Calculated properties

Task: estimate the HSE result for a Ti(Hf)-H(i) pair in ordered Hf0.5Zr0.5O2 (space group Pc, #7) (long-range-ordered alloy).
Answer: net spin moment (charge +2) 1 μB, net spin moment (charge +1) 0 μB, net spin moment (charge 0) 1 μB, net spin moment (charge -2) 1 μB and net spin moment (charge -3) 2 μB

Q: What does HSE give for a F(N)-Fe(Ga) pair in wurtzite gallium(III) nitride (space group P63mc, #186)?
A: The net spin moment (charge +2) is 5 μB and the net spin moment (charge +1) is 4 μB.

Task: estimate the HSE result for a C(O)-C(O) pair in monoclinic hafnium dioxide (remark: a level of C_O–C_O may be missing).
Answer: net spin moment (charge +2) 0 μB, net spin moment (charge +1) 1 μB, net spin moment (charge 0) 0 μB, net spin moment (charge -1) 1 μB, net spin moment (charge -2) 0 μB and net spin moment (charge -4) 0 μB

Q: What does HSE give for a C(As)-Va(As) pair in B3 aluminium arsenide?
A: The net spin moment (charge +2) is 0 μB, the net spin moment (charge 0) is 0 μB and the net spin moment (charge -2) is 0 μB.